Calculated properties

r2SCAN with independent particles and HSE06's gap run on tetragonal ZnCd3Te4 (I-42m, #121) finished: polarization-dependent absorption edge shift = 0.02 eV, electronic contribution to the relative permittivity at the independent-particle level = 7.19, maximum theoretical power conversion efficiency (PCE) of a solar absorber layer 500 nm thick = 24.5 %, linear absorption coefficient at a wavelength of 589 nm = 3.12 per μm